DFT results

BiCu$_{2}$O$_{4}$ (I4$_{1}$/a) was studied in DFT-r2SCAN, where its Bi-projected ⟨ω$_{ph}$⟩ equals 92 1/cm, its Cu-projected ⟨ω$_{ph}$⟩ equals 245 1/cm and its O-projected ⟨ω$_{ph}$⟩ equals 400 1/cm.
Within r2SCAN+rVV10, C$_{12}$H$_{14}$Br$_{2}$SiZr (C2/c) is found to have a zz component of the Zr electric-field-gradient tensor in its principal axis system of -1.19 ×10²¹ V/m², a Zr quadrupolar asymmetry parameter η$_{Q}$ of 0.49, a Zr quadrupolar coupling constant C$_{Q}$ (absolute value) of 5.07 MHz, a maximum zirconium nuclear quadrupole resonance (NQR) frequency of 1.46 MHz, a zz component of the Si electric-field-gradient tensor in its principal axis system of 3.09 ×10²¹ V/m² and a Si quadrupolar asymmetry parameter η$_{Q}$ of 0.85.
Within DFT-HSE06, the (100) Ir$_{8}$Pt surface (I4/mmm) (slab thickness = 12.2 Å) (remark: doubtful: it includes the strain energy of another functional's geometry) is found to have an E$_{surf}$ of 3.30 J/m^2.
La2Cu4Sn3Ge (P-4m2) was studied in DFT-r2SCAN, where its electronic density of states at the Fermi level N(E$_{F}$) equals 0.35 per eV per atom.
I$_{2}$Pb$_{3}$Te$_{2}$ (C2/m) was studied in r2SCAN+rVV10, where its ⟨V$_{Bader}$⟩(Pb) equals 27.8 Å^3, its ⟨V$_{Bader}$⟩(Te) equals 43.9 Å^3 and its ⟨V$_{Bader}$⟩(I) equals 48.9 Å^3.
Mg$_{3}$SSe$_{2}$ (Immm) was studied in DFT-r2SCAN, where its square root of the per-axis mean-square displacement (MSD) of Mg at 0 K equals 0.061 Å, its square root of the per-axis mean-square displacement (MSD) of Se at 0 K equals 0.042 Å and its square root of the per-axis mean-square displacement (MSD) of S at 0 K equals 0.052 Å.
gallium(I) sulfide (P$\bar{3}$m1) was studied in r2SCAN+rVV10, where its theoretical density equals 5.17 g/cc, its decomposition energy (negative if stable) equals 245 meV/atom, its cohesive energy equals 3.32 eV/atom and its electronic DOS g(E$_{F}$) equals 0.28 per eV per atom. Measurements on Ga2S (hexagonal) find a density of 4.2 g/cm³.
Within DFT-r2SCAN, Lu$_{5}$Pt$_{3}$ (P6$_{3}$/mcm) is found to have a spectral width of the hyperbolic regime of 0.00 eV and an average interband dielectric loss factor ε″ over the 800–2500 nm band of 42.
Within r2SCAN+rVV10, glassy Hf-Sc-O (cation ratio Hf:Sc = 73:27) (remark: a learned potential made the glass) is found to have a density (d) of 8.074 g/cc, a Young's modulus of 141 GPa, an average coordination number of the cations of 6.24, an average bond length d$_{avg}$ of 2.103 Å and a ΔE$_{f}$ of -3.75 eV/atom.
A Li-for-Zn substitution in MoO$_{7}$TeZn$_{2}$ (P2$_{1}$) (Wyckoff position 2a at (0.02, 0, 0.26), chemical potentials most favourable to the defect) was studied in r2SCAN with HSE06 band edges, where its formation energy at the VBM for charge state +1 equals 0.46 eV and its formation energy at the VBM for charge state -1 equals 2.89 eV.
Within DFT-HSE06, FHf$_{4}$In$_{2}$N$_{8}$Na$_{3}$ (P$\bar{3}$m1) is found to have a calculated minimum direct band gap of 3.93 eV, a theoretical density of 8.37 g/cc and a decomposition energy (negative if stable) of 85 meV/atom.
Within r2SCAN+U, the (010) CaCrF$_{7}$Sr surface (Pnma) (top layer F, then F and SrCaCrF$_{3}$, from the bulk band edges) is found to have a surface electron affinity χ of 3.15 eV.
AlO$_{6}$ScZn$_{3}$ (R3m) was studied in DFT-r2SCAN, where its average volume per atom equals 11.2 Å3/atom.
zinc germanium nitride (R$\bar{3}$m) (in the ZnSiN$_{2}$ lattice) was studied in DFT-HSE06, where its calculated band gap equals 2.86 eV. In the lab, unstrained ZnGeN2 (Pna21) shows a band gap of 3.4 eV (photoluminescence).
Within HISS, CaGe$_{2}$MgPd$_{2}$ (P$\bar{3}$m1) is found to have a density of states within about 0.2 eV of the Fermi energy of 0.363 states/eV per atom.
MnScSi (Pnma) (in the ScMnGe lattice) was studied in DFT-HSE06, where its calculated band gap equals 0.00 eV.
P$_{2}$TaTi$_{3}$ (I4mm) was studied in DFT-HSE06, where its E$_{f}$ equals -1.07 eV/atom.
Within DFT-r2SCAN, Bi$_{2}$Hf$_{3}$NiZr$_{3}$ (P$\bar{6}$2m) is found to have a Bi 6s PDOS per atom integrated over occupied states of 1.5, a Bi 6s-band center vs. E$_{F}$ (occupied states) of -11.87 eV, a Bi 6p PDOS per atom integrated over occupied states of 3.6 and a Bi 6p-band center vs. E$_{F}$ (occupied states) of -3.62 eV.
InLa$_{2}$Pt$_{4}$Si$_{3}$ (C222) was studied in DFT-r2SCAN, where its density of states within about 0.4 eV of the Fermi energy equals 0.488 states/eV per atom.
the (010) H$_{10}$Mn$_{3}$N$_{4}$O$_{2}$S$_{8}$Sb$_{4}$ surface (P$\bar{1}$) (top layer Mn, then HS, from the bulk band edges) was studied in DFT-HSE06, where its surface electron affinity χ equals 3.63 eV.
Na4In3RuO8 (R-3m) was studied in DFT-r2SCAN, where its DOS effective mass m$_{d}$* of the conduction band equals 0.50 m0, its conduction-band effective DOS at 300 K equals 9e+18 cm^-3, its separation between the lowest conduction band and the next one of the same spin equals 0.86 eV, its separation between the spin-up and spin-down conduction band minima equals 0.58 eV, its effective mass of holes equals 4.7 m0 and its effective hole mass for density of states calculations equals 6.2 m0.
Within r2SCAN and HSE06, EuMoO4F (P21/c) is found to have a ν of the strongest IR band of 714 1/cm, an intensity of the strongest IR band of 1491 km/mol, a combined IR intensity of all vibrational modes of 5745 km/mol and a maximum polar-mode LO frequency ω$_{LO}$ of 990 1/cm.
Within DFT-r2SCAN, Au$_{5}$Cu$_{6}$Mn (Immm) is found to have an electronic density of states at the Fermi level N(E$_{F}$) of 0.33 per eV per atom.
BaO$_{9}$Si$_{4}$ (P321) was studied in DFT-r2SCAN (remark: signs depend on the cell's orientation), where its EO coefficient r11 equals 0.90 pm/V and its EO coefficient r41 equals -0.07 pm/V.